r2SCAN+U run on LaFeTeO6 in P-31c, at 600 kelvin finished: 50% thermal conductivity accumulation frequency at 100 nm grain size = 74 1/cm, 90% thermal conductivity accumulation frequency at 100 nm grain size = 289 1/cm
DFT (r2SCAN) run on BaVO2(PO4) in P21/c, at 600 kelvin finished: 50% thermal conductivity accumulation frequency at 100 nm grain size = 48 1/cm, 90% thermal conductivity accumulation frequency at 100 nm grain size = 280 1/cm
DFT (r2SCAN) run on Ru4Si3 in Pnma, at 600 kelvin finished: 50% thermal conductivity accumulation frequency at 100 nm grain size = 76 1/cm, 90% thermal conductivity accumulation frequency at 100 nm grain size = 198 1/cm
r2SCAN+rVV10 run on NaAcPo2 in R-3m, at 300 kelvin finished: 50% thermal conductivity accumulation frequency at 100 nm grain size = 36 1/cm, 90% thermal conductivity accumulation frequency at 100 nm grain size = 75 1/cm
DFT (r2SCAN) run on pseudowollastonite-type BaGeO3 in C2/c, at 600 K finished: 50% thermal conductivity accumulation frequency at 100 nm grain size = 45 1/cm, 90% thermal conductivity accumulation frequency at 100 nm grain size = 141 1/cm
r2SCAN+rVV10 run on defect chalcopyrite ZnIn2Te4, at 300 kelvin finished: 50% thermal conductivity accumulation frequency at 100 nm grain size = 34 1/cm, 90% thermal conductivity accumulation frequency at 100 nm grain size = 61 1/cm
DFT (r2SCAN) run on KP4N7 in Pnma, at 600 kelvin finished: 50% thermal conductivity accumulation frequency at 100 nm grain size = 171 1/cm, 90% thermal conductivity accumulation frequency at 100 nm grain size = 492 1/cm
r2SCAN+U run on NiMnTi2O6 in R3, at 600 kelvin finished: 50% thermal conductivity accumulation frequency at 100 nm grain size = 96 1/cm, 90% thermal conductivity accumulation frequency at 100 nm grain size = 247 1/cm
DFT (r2SCAN) run on Na2Ba2B10O17(OH)2 in C2, at 300 kelvin finished: 50% thermal conductivity accumulation frequency at 100 nm grain size = 68 1/cm, 90% thermal conductivity accumulation frequency at 100 nm grain size = 426 1/cm
r2SCAN+U run on ScWF6 in R-3, at 300 K finished: 50% thermal conductivity accumulation frequency at 100 nm grain size = 59 1/cm, 90% thermal conductivity accumulation frequency at 100 nm grain size = 180 1/cm
DFT (r2SCAN) run on Ca2GeO4 in Fddd, at 300 kelvin finished: 50% thermal conductivity accumulation frequency at 100 nm grain size = 92 1/cm, 90% thermal conductivity accumulation frequency at 100 nm grain size = 234 1/cm
r2SCAN+rVV10 run on Y2Se3 in Fddd, at 300 kelvin finished: 50% thermal conductivity accumulation frequency at 100 nm grain size = 50 1/cm, 90% thermal conductivity accumulation frequency at 100 nm grain size = 124 1/cm